Q: What does r²SCAN give for trigonal InGa3Al2P6 (No. 156)?
A: The unit cell volume (Z = 1) is 254.9 Å³ and the volume per atom is 21.24 Å³.

Task: estimate the EAM (force field) result for orthorhombic Co2AgCu (No. 51).
Answer: volume of the unit cell (Z = 2) 104.9 Å³ and volume per atom 13.11 Å³

Task: estimate the r²SCAN result for hexagonal ScCu2In3 (No. 191).
Answer: cell volume V 118.7 Å³, number of atoms in the cell 6 and volume per atom 19.78 Å³

Task: estimate the N12 result for cubic MgNbFeAl (No. 216).
Answer: cell volume V 228.6 Å³ and number of formula units Z 4

Q: What does r²SCAN+rVV10 give for InAlAs2 (Pmc21)?
A: The unit cell volume (8 atoms) is 201.8 Å³.

Q: What does r²SCAN give for orthorhombic LaFe10Ga3C (No. 42)?
A: The volume of the unit cell is 1651 Å³ and the number of atoms in the cell is 120.

Q: What does r²SCAN+SOC give for HfZrN (Cmmm)?
A: The cell volume V (Z = 4) is 188.8 Å³.

Q: What does HSE give for tetragonal Na2LiPSe4 (No. 82)?
A: The cell volume V (Z = 2) is 399.3 Å³.

Q: What does r²SCAN+rVV10 give for rhombohedral Ni3TiTe5 (No. 166)?
A: The unit cell volume (hexagonal axes) is 2391 Å³ and the number of formula units Z is 12.

Q: What does HSE give for orthorhombic MgZnO2 (No. 51)?
A: The volume of the unit cell is 152.3 Å³ and the number of formula units Z is 4.

Task: estimate the HSE result for monoclinic Ag4HgGe2S7 (No. 9).
Answer: cell volume 1291 Å³ and number of atoms in the cell 56

Task: estimate the PET-OMat-S (machine-learned potential) result for La5Si3 (I4/mcm).
Answer: unit cell volume 893.7 Å³, number of atoms in the cell 32 and volume per atom 27.93 Å³

Task: estimate the r²SCAN result for Hf3TiB8O20 (P1).
Answer: unit cell volume 267.2 Å³ and number of formula units Z 1

Q: What does GGA-PBE give for tetragonal LaNi2Si2 (No. 139)?
A: The volume of the unit cell (Z = 2) is 164.5 Å³.

Task: estimate the SevenNet-0 (machine-learned potential) result for tetragonal RuIr8 (No. 139).
Answer: unit-cell volume (Z = 2) 260.9 Å³

Q: What does GGA-PBE give for triclinic Zn4SnSiGe2N8 (No. 1)?
A: The unit cell volume (16 atoms) is 193.2 Å³.